Ba3SrSn2RuO10 (Cmmm) was studied in DFT (r2SCAN), where its mean atomic volume equals 14.4 Å³/atom. CuZrO3 (P21, no. 4) was studied in DFT (r2SCAN), where its largest atomic magnetic moment equals 0.58 μB, its volume magnetization μ0M equals 0.00 T and its energy of the lowest non-ferromagnetic order relative to the ferromagnetic state equals -67 meV per magnetic atom.